Computed values

monoclinic Ag3SbTe4 (#12), (021) slab, terminated by Te over Ag3SbTe2
functional: r2SCAN+rVV10
E_vac − E_F: 4.8 eV

orthorhombic intermetallic CaRhBi (#62), (010) slab, 7.0 Å thick film
functional: PBEsol
E_vac − E_F: 3.7 eV

hexagonal Hf4AlC2Te (#187), (11-20) slab, 6.7 Å thick film
functional: PBEsol
E_vac − E_F: 3.7 eV

intermetallic NbW2Mo, (010) surface slab, thickness ≈ 9 Å, indices referred to the ordered cell, Co substituted for the outermost Mo
functional: r²SCAN
E_vac − E_F: 4.4 eV

trigonal intermetallic Fe2Ni (#164), (10-10) slab
functional: r²SCAN
E_vac − E_F: 4.1 eV

tetragonal hafnium nickel copper silicide (HfNiCuSi2) (#119), (001) slab, terminated by a half-occupied layer of Si over Hf
functional: r²SCAN
E_vac − E_F: 4.8 eV

tetragonal intermetallic SrLa2Mn3Sn3 (#129), (001) slab
functional: r²SCAN
E_vac − E_F: 1.9 eV

Cs6HgO2 (P-31m), (10-12) surface
functional: r2SCAN+rVV10
E_vac − E_F: 1.7 eV

tetragonal intermetallic FePd7 (#139), (114) slab, terminated by FePd7 over FePd7
functional: r²SCAN
E_vac − E_F: 5.0 eV

orthorhombic barium gallium silicide (Ba3Ga3Si) (#44), (011) slab, terminated by Ba over Ba, Ga and Ga
functional: r²SCAN
E_vac − E_F: 2.3 eV

tetragonal Sc5SiS4 (#87), (100) slab, terminated by a half-occupied layer of ScS over ScS and ScSi
functional: r²SCAN
E_vac − E_F: 3.1 eV

LaMg3Ga2 (C2/m), (311) surface
functional: r²SCAN
E_vac − E_F: 3.9 eV

cubic intermetallic V2TcRu (#225), (211) slab
functional: r²SCAN
E_vac − E_F: 4.1 eV

eta-manganese(II) nitride (#139), (110) slab, 5.9 Å thick film
functional: HSE06
remark: not the ground state
E_vac − E_F: 3.5 eV

tetragonal intermetallic MgHf2Pt2 (#127), (210) slab
functional: r²SCAN
E_vac − E_F: 3.9 eV

AgNiS2 (P63/mmc), (11-20) surface, 5.0 Å film
functional: r²SCAN
E_vac − E_F: 5.3 eV

tetragonal intermetallic CaMgPt2Al (#119), (100) slab, 10.2 Å thick film
functional: PBEsol
E_vac − E_F: 3.8 eV

monoclinic aluminum titanium oxide (AlTi2O5) (#12), (20-3) slab
functional: r²SCAN
E_vac − E_F: 3.6 eV

monoclinic hafnium sulfide (Hf5S8) (#12), (20-1) slab, terminated by Hf over 4 S
functional: r²SCAN
E_vac − E_F: 2.8 eV

cubic intermetallic SrBe13 (#226), (100) slab, terminated by a half-occupied layer of Sr over 2 Be
functional: r²SCAN
E_vac − E_F: 2.9 eV

Co4Ga (I4/m), (101) surface, ending in half a plane of Ga over Co
functional: r²SCAN
E_vac − E_F: 4.6 eV

Fe9Ga (P4/m), (121) surface
functional: r²SCAN
E_vac − E_F: 4.8 eV

rhombohedral calcium tantalum oxide (Ca3TaO6) (#148), (21-31) slab, terminated by a half-occupied layer of O over Ta, 2 O and O
functional: r²SCAN
E_vac − E_F: 6.2 eV

tetragonal Sr2Bi2Ti2OF2 (#139), (103) slab, terminated by Bi over F, Sr, Ti, Sr, F, Bi and TiO
functional: r²SCAN
E_vac − E_F: 3.5 eV

ZrInSeS (R3m), (11-20) surface, 7.2 Å film
functional: optB86b-vdW
E_vac − E_F: 4.3 eV

hexagonal scandium gold silicide (ScAuSi) (#187), (10-11) slab, terminated by a half-occupied layer of Au over Sc
functional: r²SCAN
E_vac − E_F: 3.6 eV

orthorhombic intermetallic TaPt2 (#62), (100) slab
functional: r²SCAN
E_vac − E_F: 4.6 eV

cubic cobalt silicide (Co3Si) (#225), (331) slab
functional: r²SCAN
E_vac − E_F: 4.9 eV

orthorhombic intermetallic MnFeAl12 (#38), (100) slab, terminated by 2 Al over Al and MnAl2
functional: r²SCAN
E_vac − E_F: 4.4 eV

BaRuRhGe2 (I-4m2), (101) surface, ending in Ge over Rh
functional: r²SCAN
E_vac − E_F: 4.2 eV

TiMoB (Cmcm), (111) surface
functional: r2SCAN+rVV10
E_vac − E_F: 4.6 eV

hexagonal intermetallic Y8CoIn3 (#186), (10-11) slab, terminated by 2 In over 2 Y
functional: r²SCAN
E_vac − E_F: 3.5 eV